Simulation summary

Compound	Space group	System	Functional	Remark	Result
Ni2FeSnO6	R3	-	r²SCAN+U	-	average Bader charge of Ni 1.39 e; average Bader charge of Fe 1.94 e; average Bader charge of Sn 2.54 e; average Bader charge of O -1.21 e
TiGeO4	No. 14	Al at the Ti position (AlTi)	r²SCAN with HSE06 band edges	further charges may be stable	PL band width W(300 K) for electron capture by the 0 state 0.64 eV
MgIn5	No. 65	-	r2SCAN	-	abs. cross section per particle volume (small sphere in water, 400–700 nm) 3.2 μm²/μm³; abs. cross section per particle volume (small sphere in water, 700–1350 nm) 0.85 μm²/μm³
Ba2BN2F	No. 62	antisite F on the N sublattice (FN), direct coordinates 0.31 0.25 0.74, Wyckoff symbol 4c	r²SCAN with HSE06 band edges	-	(2+/0) charge transition level below the CBM 2.84 eV; (0/-) charge transition level above the VBM 3.30 eV; (-/2-) charge transition level above the VBM 3.64 eV
GaAsO3	No. 8	-	r2SCAN	-	energy above the convex hull 86 meV atom⁻¹; cohesive energy per atom 4.44 eV per atom; theoretical density 5.13 g cm⁻³
ReGaSi	No. 129	-	r²SCAN + spin-orbit coupling	The undoped crystal's own electrons and holes change the coefficient by 10 μV/K or more up to 10¹⁸ per cm³ at 300 K, up to 10¹⁹ at 600 K and up to 10²⁰ at 900 K, and the second set's often at heavier doping and lower temperature too. Those values hang on the gap, and on giving electrons and holes the same relaxation time. HSE06 gives these bands a gap of 0.63 eV	Sa (undoped, 300 K) 298 μV K⁻¹; Sa (undoped, 600 K) 162 μV K⁻¹; Sa (undoped, 900 K) 126 μV K⁻¹; undoped c-axis Seebeck coefficient at 300 K -720 μV K⁻¹; undoped c-axis Seebeck coefficient at 600 K -509 μV K⁻¹; undoped c-axis Seebeck coefficient at 900 K -435 μV K⁻¹
AsCl2Br	No. 1	external pressure of 8 GPa	HSE06+D3	-	lowest zone-center optical phonon frequency (negative if imaginary) 77.98 cm^-1
Sc2RhIn8	No. 123	neutral In-site vacancy (VIn) (site 2 of 3), 33-atom supercell, elemental reference states	HSE06	doubtful: it includes the strain energy of another functional's geometry	formation enthalpy 0.94 eV